* Mg2CrAu [P4/mmm, no. 123]: r²SCAN cell volume V 213.1 Å³, number of formula units Z 3, volume per atom 17.76 Å³
* Cs2PbSnCl6 [P4/mmm]: PET-OMat-S (machine-learned potential) conventional cell volume (Z = 1) 367.8 Å³, volume per atom 36.78 Å³
* Au3Cu3P2S8 [P1, no. 1]: HSE unit cell volume (Z = 1) 324.2 Å³
* Sn4PbMgSe6 [C2/m, no. 12]: r²SCAN unit-cell volume (Z = 2) 645.8 Å³, volume per atom 26.91 Å³